r2SCAN+rVV10 predicts that GeF2 (germanium difluoride) (P212121) (remark: doubtful: two programs disagree under rev-vdW-DF2) has a unit cell volume (12 atoms) of 178.6 Å³.
r2SCANh predicts that InLi6N3 (P-1) has a unit cell volume (20 atoms) of 192.4 Å³ and a volume per atom of 9.620 Å³.